formula, space group, functional, remark, result
HfSi, #194, MS-PBEl, -, conventional cell volume (4 atoms) 95.36 Å³; volume per atom 23.84 Å³
Nb4Zr, #166, HSE12, -, volume of the conventional unit cell (hexagonal axes) 281.5 Å³; number of formula units Z 3
InGa2PAs2, P3m1, DFT-PBE, -, volume of the unit cell 147.8 Å³; number of atoms in the cell 6
Ga2Sc3Si, #63, DFT (r2SCAN), -, unit cell volume (Z = 4) 463.7 Å³
CTi2Zr, #65, DFT-PBEsol, -, unit-cell volume 123.5 Å³; number of formula units Z 2
Ge2Sn4S3Se3, P2/m, DFT-PBE, -, unit cell volume (12 atoms) 305.3 Å³
ordered Ta0.5Nb0.5Mo5, #12, DFT-PBEsol, -, cell volume V (24 atoms) 375.4 Å³
Bi3SbSe6, #160, DFT (LDA), -, "cell volume V (hexagonal axes, Z = 3) 802.8 Å³"
F6MoPb, #148, DFT (r2SCAN), doubtful: two programs disagree under PBEsol, "conventional cell volume (hexagonal axes, Z = 3) 398.6 Å³"
Sr-åkermanite (MgO7Si2Sr2), -, DFT-PBEsol, -, unit-cell volume (24 atoms) 330.2 Å³
Ga2O5Ta, #2, DFT (r2SCAN), -, conventional cell volume 375.4 Å³; number of formula units Z 4; volume per atom 11.73 Å³
CaMgAg, I4mm, SCAN, -, conventional cell volume (6 atoms) 143.5 Å³; volume per atom 23.92 Å³